When Y$_2$ScAs$_2$ (space group P4/mbm) is calculated with DFT (r2SCAN), the mean-field critical temperature is 105 K, the Θ$_{CW}$ is 105 K and the energy span of the magnon dispersion is 117 meV. We ran r2SCAN+rVV10 on SiNF (space group Pmn2$_1$) and found that its elastic constant C$_{11}$ is 416 GPa, its elastic constant C$_{12}$ is 17.5 GPa, its elastic constant C$_{13}$ is 97.4 GPa, its elastic constant C$_{22}$ is 50.8 GPa, its elastic constant C$_{23}$ is 30.0 GPa and its elastic constant C$_{33}$ is 286 GPa. When Pb4Ti2Ta2O13 (space group Imm2) is calculated with DFT (r2SCAN), the ΔE$_{hull}$ is 0.0 meV per atom, the cohesive energy per atom is 6.04 eV per atom, the calculated density is 8.67 g/cm³ and the formation enthalpy with spin-orbit coupling is -2.477 eV per atom. We ran r2SCAN+rVV10 with HSE06 band edges on an Im$\bar{3}$m Ta(100) contact to Pm$\bar{3}$m LaAlO$_3$(100), coincidence cell 2 (remark: this method failed a lab check: a barrier's change between two metals on one substrate) and found that its electron injection barrier is 0.629 eV and its hole injection barrier is 4.24 eV. We ran DFT (r2SCAN) on Ca2AgWO6 (space group P1) and found that its size of the spin moment per silver atom with spin-orbit interaction included is 0.40 μB. We ran r2SCAN+rVV10 on SrGeBi (space group Cmcm) and found that its Drude plasma energy ħΩ_p is 3.73 eV, its square root of the mean-square Fermi velocity is 6.39 ×10⁵ m/s, its λ × ρ$_0$ is 24.1 ×10⁻¹⁶ Ω m², its smallest principal plasma frequency is 2.69 eV, its maximum plasma frequency is 4.49 eV and its ρ × λ (best axis) is 16.7 ×10⁻¹⁶ Ω m². We ran DFT (r2SCAN) on ScNiCuSi$_2$ (space group I$\bar{4}$m2) and found that its optical dielectric constant (real part, 633 nm) is 1.6 and its imaginary part of the relative permittivity at 633 nm is 13. We ran DFT (r2SCAN) on Sc$_6$Mg$_2$CS (space group Fm$\bar{3}$m) and found that its R(450 nm) is 47 %, its R(550 nm) is 51 %, its R(633 nm) is 52 % and its R(650 nm) is 51 %. When Hf$_2$ON$_2$ (space group P1) is calculated with DFT (r2SCAN), the dE_g/dP is -5.6 meV/GPa, the calculated band-gap deformation potential dE_g/d ln V is 1.26 eV, the calculated direct-gap volume deformation potential a$_V$ is 0.84 eV and the bulk modulus is 225 GPa. When Na6HgBr6Cl2 (space group Fm-3m) is calculated with r2SCAN + spin-orbit coupling, the valence-band spin splitting is 0.00 meV, the k-linear spin-splitting coefficient of the valence band is 0.00 eV Å, the conduction band spin-splitting energy is 0.00 meV and the k-linear conduction-band spin-splitting coefficient is 0.00 eV Å. We ran r2SCAN+rVV10 on NiPdSi$_2$ (space group Pmc2$_1$) and found that its calculated density is 6.95 g/cm³, its signed distance to the hull of all other phases (positive above) is 30 meV per atom, its cohesive energy per atom is 5.24 eV per atom and its N(E$_F$) is 0.25 per eV per atom. We ran DFT (r2SCAN) on BaPdZnGa$_2$ (space group I$\bar{4}$m2) and found that its optical dielectric constant (real part, 633 nm) is -8.1 and its imaginary part of the relative permittivity at 633 nm is 15. When Cr$_2$RuC (space group R3m) is calculated with DFT (r2SCAN), the formation enthalpy is 0.07 eV per atom. When PtInTeO6 (space group P42nm) is calculated with DFT (r2SCAN), the unscreened free-electron (Drude) plasma energy is 2.39 eV, the minimum unscreened ħω_p over polarizations is 0.97 eV, the solar absorptance of an opaque sample is 71 %, the visible light transmission (VLT) through a 10 nm film is 72 %, the width of the photon-energy range with hyperbolic dispersion is 0.06 eV and the mean ε2 over 800–2500 nm (interband only, no Drude term) is 6.8. We ran hybrid DFT (HSE06) on RbCr2PaO8 (space group C2/m) and found that its calculated energy band gap is 2.00 eV. When ScHfAu$_2$Ga$_2$ (space group P$\bar{6}$m2) is calculated with DFT (r2SCAN), the average volume per atom is 18.1 Å³ per atom. We ran r2SCAN+rVV10 on Sn-119 Mossbauer data on PbCl2-type SnCl$_2$ and found that its Sn Mössbauer isomer shift with respect to CaSnO$_3$ or SnO$_2$ is 4.12 mm/s, its quadrupolar splitting for Sn is 0.72 mm/s, its principal component of the electric field gradient at the tin site is -8.10 ×10²¹ V/m² and its EFG asymmetry parameter η at the Sn site is 0.67. When Cs3Hg2PdF9 (space group P-3m1) is calculated with DFT (r2SCAN), the ΔE$_{hull}$ is 7 meV per atom, the cohesive energy per atom is 3.17 eV per atom, the calculated density is 6.47 g/cm³ and the formation enthalpy with spin-orbit coupling is -2.168 eV per atom. We ran hybrid DFT (HSE06) on K4Au4Se3S (space group Pm) and found that its calculated energy band gap is 2.85 eV. We ran DFT (r2SCAN) on Ni3RhIr (space group P-1) and found that its Drude plasma energy ħΩ_p is 4.60 eV, its square root of the mean-square Fermi velocity is 3.14 ×10⁵ m/s, its λ × ρ$_0$ is 8.33 ×10⁻¹⁶ Ω m², its smallest principal plasma frequency is 4.07 eV, its maximum plasma frequency is 5.35 eV and its ρ × λ (best axis) is 6.65 ×10⁻¹⁶ Ω m². When Rh2HfMg (space group #225) is calculated with DFT (r2SCAN), the bulk elastic modulus is 172 GPa. When V3Ru2Rh (space group P4/mmm) is calculated with DFT (r2SCAN), the mean ε2 over 800–2500 nm (interband only, no Drude term) is 45. When R$\bar{3}$m Bi$_2$Te$_3$(0001) covered by Pm$\bar{3}$m LaMg(110) is calculated with r2SCAN+rVV10, the shortest film–substrate distance is 2.66 Å. We ran r2SCAN+rVV10 on C$_{11}$H$_{14}$Cl$_3$NO$_6$ (space group P2$_1$) and found that its mean Bader basin volume V$_{Bader}$ of C is 6.7 Å3, its mean Bader basin volume V$_{Bader}$ of H is 6.1 Å3, its mean Bader basin volume V$_{Bader}$ of O is 14.1 Å3, its mean Bader basin volume V$_{Bader}$ of N is 16.7 Å3 and its mean Bader basin volume V$_{Bader}$ of Cl is 28.8 Å3.